Computed values

## PdRu2Sc8 (space group Imm2)
r2SCAN results
perceptual lightness L*: 76
CIE a*: 0.00
CIE 1976 b* coordinate: 1
colour coordinate C* (CIELAB): 1

## Sn3Y (space group I4/mmm)
r2SCAN results
principal component of the electric field gradient at the yttrium site: 2.59 ×10²¹ V/m²
Y-site field-gradient asymmetry parameter: 0.00

## HgMn2Mg3Se6 (space group P3m1), on the lattice of Mg3Mn2HgS6
PBEsol+DMFT results
largest paramagnetic-state d-shell local moment at long times: 4.769 μB
largest unscreened (instantaneous) d-shell local moment: 4.793 μB

## MoW2TaSi8 (space group Pmmm)
PET-OMat-S (machine-learned potential) results
lowest zone-centre optic mode frequency (negative when imaginary): 131.5 cm-1

## WSrF6 (space group C2/m)
PBEsol results
remark: doubtful
length of lattice vector a: 6.830 Å

## Heusler ScPd2In (space group Fm-3m)
r2SCAN results
root-mean-square Fermi velocity: 0.70 ×10⁶ m/s
ω_log: 9.3 meV
ħω̄_2: 12 meV
electron-phonon coupling constant λ times mean square phonon energy: 68 meV²
phonon energy at which the cumulative electron-phonon coupling λ(ω) reaches half its total: 9.6 meV
energy of the highest-frequency phonon mode: 29 meV

## Cd3AsI3 (space group Pm)
HSE06 results
HSE06 bulk modulus: 15 GPa
elastic shear modulus μ at the HSE06 level: 7 GPa
elastic modulus E at the HSE06 level: 19 GPa

## TaHfScO6 (space group P-31c), -1.5% biaxial strain in the (0001) plane
HSE06+BSE results
binding energy of the first direct exciton: 0.579 eV
lowest bright exciton energy: 4.856 eV
refractive index n at 589 nm with electron-hole interaction: 2.248

## RhYbSr3O6 (space group R-3c), at 300 K
r2SCAN results
third-order force as a percentage of the second-order force for classical thermal displacements: 14
percent of heat-carrying phonon scattering due to four-phonon processes: 4
percentage of lattice thermal conductivity from wave-like tunnelling: 7

## Cu6SrSb2 (space group P4/mmm)
r2SCAN results
3d orbital population per Cu atom (occupied states): 9.8
occupied Cu 3d band center relative to the Fermi level: -3.00 eV
5s orbital population per Sb atom (occupied states): 1.7
occupied Sb 5s band center relative to the Fermi level: -9.65 eV
5p orbital population per Sb atom (occupied states): 4.2
occupied Sb 5p band center relative to the Fermi level: -3.12 eV

## GeTe2O6 (space group P21/c), at 300 K
r2SCAN results
phonon frequency below which 50% of the heat is carried for a grain size of 100 nm: 59 cm-1
phonon frequency below which 90% of the heat is carried for a grain size of 100 nm: 143 cm-1

## Zn2Ge2AsP3 (space group C2), aluminum substituting for germanium (Al_Ge), in the growth that favours it most
r²SCAN with HSE06 band edges results
ΔHf (EF = E_VBM + Eg/2): -0.18 eV

## Fe4Rh3Pd2 (space group C2/m)
r2SCAN results
V/N: 13.7 Å^3/atom

## RbNp(PO4)2 (space group P-3)
r2SCAN results
V/N: 16.5 Å^3/atom

## SnMn4O8 (space group C2/m)
r²SCAN+U and HSE06 results
strongest IR peak position: 479 cm-1
IIR of the strongest band: 3700 km/mol
summed IR intensity ΣI_IR: 9799 km/mol
highest polar LO phonon frequency: 745 cm-1

## SnAs2O7 (space group P21/c)
r2SCAN results
convex hull distance ΔE_hull: 0.0 meV/atom
cohesive energy per atom: 4.35 eV atom⁻¹
calculated density: 4.51 g/cm^3
SOC-corrected formation energy: -1.453 eV atom⁻¹

## Hf2TiS4Se2 (space group P-3m1)
r²SCAN+rVV10 results
lowest zone-centre optic mode frequency (negative when imaginary): 19.59 cm-1

## Pa2GeO6 (space group C2/c)
r2SCAN results
V/N: 14.8 Å^3/atom

## In(IO3)2(OH)·H2O (space group P-1)
r²SCAN+rVV10 results
convex hull distance ΔE_hull: 6 meV/atom
cohesive energy per atom: 3.39 eV atom⁻¹
calculated density: 4.76 g/cm^3
SOC-corrected formation energy: -0.858 eV atom⁻¹

## CeNiB4 (space group I4/mmm)
r2SCAN results
unscreened intraband plasma energy: 2.04 eV
minimum principal-axis bare plasma energy ħω_p,min: 1.98 eV
energy of the lowest plasmon mode: 17.60 eV
−Re(ε)/Im(ε) at a wavelength of 633 nm: 0.06
absorptance averaged over the solar spectrum in the opaque limit: 46 %
visible transmittance T_vis at a film thickness of 10 nm: 30 %

## Co3Si (space group P63/mmc), (0001) surface, Co3Si termination above Co3Si
r2SCAN results
change in distance of the outermost Co atoms from the slab midplane on relaxation: -0.01 Å
change in distance of the outermost Si atoms from the slab midplane on relaxation: 0.11 Å

## PdMnTeO6 (space group P-31c)
r²SCAN+U results
rms atomic displacement of manganese per Cartesian direction at 298 K: 0.079 Å
rms atomic displacement of palladium per Cartesian direction at 298 K: 0.057 Å
rms atomic displacement of tellurium per Cartesian direction at 298 K: 0.058 Å
rms atomic displacement of oxygen per Cartesian direction at 298 K: 0.077 Å

## V3Tl2KF12 (space group R-3m)
r²SCAN + spin-orbit coupling results
spin magnetisation: 0.25 T

## InAuGeO4 (space group I-4)
MS-PBEl results
electronic density of states near the Fermi level (within about 0.2 eV): 0.340 states/eV per atom

## YSbOSe2 (space group P4/nmm)
r²SCAN+rVV10 results
stacking period per layer in the parent crystal: 14.32 Å
closest atomic contact between neighboring layers: 3.54 Å

## WLa2BaO7 (space group P21/c)
DD-r²SCANH with spin-orbit coupling results
theoretical VBM–CBM gap: 5.07 eV

## La3NbS5 (space group P63/mcm)
r²SCAN+rVV10 results
magnetic moment: 0.00 μ_B/atom

## delafossite CuGaO2 (space group R-3m), temperature: 300
r²SCAN+U results
largest eigenvalue of κ_lat (r2SCAN+U, phonon BTE, T = 300 K): 39.97 W/m·K
average κL at 300 K without isotope scattering (r2SCAN+U, phonon BTE): 29.45 W/m·K
four-phonon scattering fraction for heat-carrying modes at 300 K from the Boltzmann transport equation with r2SCAN+U: 14.5 %
Λ50 (r2SCAN+U phonon BTE, 300 K): 117.5 nm
lattice thermal conductivity along the a axis at 300 K from the Boltzmann transport equation with r2SCAN+U: 23.45 W/m·K
b-axis lattice thermal conductivity κl at T = 300 K from Boltzmann transport theory at the r²SCAN+U level: 23.45 W/m·K

## Li2GeTe3 (space group Cmc21)
derived from AMSET without the carriers' screening of phonons (r²SCAN's bands fitted to HSE06's, with spin-orbit coupling), and from the phonons' Boltzmann equation (r²SCAN) results
figure of merit zT at 600 K and optimal electron doping, with κl scaled from its 300 K value: 0.655

## VBaCsO4 (space group Pnma)
r2SCAN results
remark: has imaginary modes; without LO-TO splitting
highest-frequency Γ mode without LO–TO splitting: 864 cm-1

## Si2N2O (space group Cmc21), Si vacancy
HSE06 results
remark: v_Si(-4) may not be converged; v_Si can rearrange into a lower defect
magnetic moment (q = -4): 0 μB

## PdHf2Te3Se3 (space group R3)
PBEsol+DMFT results
largest paramagnetic-state d-shell local moment at long times: 0.008 μB
largest unscreened (instantaneous) d-shell local moment: 0.875 μB